Computed values

* Ca<sub>2</sub>ZrTiSi<sub>2</sub>O<sub>10</sub> (space group P-1, No. 2): r2SCAN hole Frohlich coupling 5.94, mean longitudinal polar phonon 78 meV
* InBr<sub>3</sub> (space group C2/m, No. 12), evaluated at temperature T = 300 K: r²SCAN+rVV10 median free path (heat carriers) 19 nm, median speed (heat carriers) 1.4 km/s, median lifetime (heat carriers) 12 ps
* YFe<sub>2</sub>SiC (space group Cmcm, No. 63): r2SCAN volume 13.6 Å³/atom
* CaRhN (space group P4/mmm): PBEsol resistivity times mean free path, ρλ (in the basal plane) 36.36 10⁻¹⁶ Ω m², resistivity times mean free path, ρλ (along c) 4.228 10⁻¹⁶ Ω m²
* Cs<sub>5</sub>HBr<sub>3</sub>F (space group Cm, No. 8): r2SCAN mean electron effective mass 1.05 m_e
* Sr4Hf3TiO12 (space group P-1), (010) surface: r2SCAN surface energy 1.40 J/m2
* Rb<sub>3</sub>CaPb<sub>2</sub>Br<sub>9</sub> (space group P-3m1, No. 164): r²SCAN+rVV10 shifted to the HSE06 gap refractive index at 589 nm (across c) 1.96, refractive index at 589 nm (along c) 1.97
* orthorhombic perovskite BaPbO<sub>3</sub>: HSE06 with spin-orbit coupling band gap by HSE06 with spin-orbit coupling 0.48 eV, inversion energy by HSE06 (negative if inverted) 1.22 eV
* Zr<sub>6</sub>NS (space group R32, No. 155): r2SCAN plasma frequency 1.60 eV, rms Fermi velocity 1.81 ×10⁵ m/s, resistivity times mean free path 36.9 ×10⁻¹⁶ Ω m², lowest plasma frequency 1.43 eV, highest plasma frequency 1.68 eV, resistivity times mean free path along best axis 34.7 ×10⁻¹⁶ Ω m²
* ScTe<sub>4</sub> (space group P4/mcc, No. 124): r2SCAN phonon energy below which half of the resistivity at 77 K lies 8.4 meV
* Sr<sub>2</sub>GaTaO<sub>6</sub> (space group C2/m, No. 12), evaluated at temperature T = 600 K: r2SCAN cubic forces at classical thermal displacements percent of harmonic 20, four phonon percent of heat carrying phonons scattering 24, tunnelling percent of conductivity 30
* PbO (space group P6<sub>3</sub>mc, No. 186): r²SCAN+rVV10 energy above hull 87 meV/atom, cohesive energy 4.16 eV/atom, density 8.86 g/cm³, formation energy with spin-orbit coupling -1.066 eV/atom; vs measured: PbO (phase not stated): cohesive energy = 662 kJ/mol (heats of formation), density = 9.53 g/cm³ (specific gravity; yellow lead oxide, sold as litharge), formation enthalpy = -217.86 kJ/mol (298 K)